First-principles data

According to r²SCAN+rVV10, CdBeTe₂ (#8) (absolute temperature 300 K) has a median free path (heat carriers) of 110 nm, a median speed (heat carriers) of 1.8 km/s and a median lifetime (heat carriers) of 58 ps.
At the DFT (r2SCAN) level, a film of Sc₃Si₅ on InAlAs₂(001) shows an interface energy of 0.32 J/m².
At the r²SCAN+rVV10 level, Rb₂ThTe₃ (#12) shows a band centre from the valence band top (filled shells, Te 5s) of -9.34 eV, an electrons per atom (filled shells, Te 5p) of 4.8 and a band centre from the valence band top (filled shells, Te 5p) of -0.95 eV.
According to DFT (PBEsol), NaGaGeSe₄ (#82) (using the AgGaGeSe₄ cell parameters) has an elastic constant C33 of 54.45 GPa, an elastic constant C44 of 13.88 GPa, a Poisson's ratio (Hill average) of 0.383, a longitudinal speed of sound in a polycrystal of 3.211 km/s, a transverse speed of sound in a polycrystal of 1.400 km/s and an elastic Debye temperature of 162.2 K.
At the r²SCAN with HSE06 band edges level, N on O's site in Sr2GeO4 (Fddd) shows a zero phonon line (hole capture at charge -1) of 2.92 eV, a relaxation energy (hole capture at charge -1) of 1.01 eV, a mean phonon energy (hole capture at charge -1) of 52 meV, a lower bound on the Huang Rhys factor (hole capture at charge -1) of 19.5, a classical barrier to nonradiative capture (hole capture at charge -1) of 0.90 eV and an emission peak if radiative (hole capture at charge -1) of 1.91 eV.
At the a dielectric-dependent hybrid + spin-orbit coupling level, the interface of Sr₀.₅Pb₀.₅Zr₀.₇₅Ti₀.₂₅O₃ with BaₓPb₁₋ₓSnO₃ (x = 0.5), (001) orientation, at the in-plane lattice constant of Sr₀.₅Pb₀.₅Zr₀.₇₅Ti₀.₂₅O₃ (remark: this method failed a lab check: barrier for electrons) shows an electron barrier from the first layer into the second of -1.282 eV.
According to DFT (r2SCAN), pyrochlore Y₂Pt₂O₇ has a calculated band gap of 1.82 eV.
According to MS-B86bl, a neutral Sc vacancy in ScMn2Al5 (I4/mmm) (32-atom cell) has a density of states within about 0.4 eV of the Fermi level of 0.502 states/eV per atom, a spin polarisation near the Fermi level of -19.39 %, a net spin moment of the cell of 22.45 μB and a largest spin moment on one atom of 2.946 μB.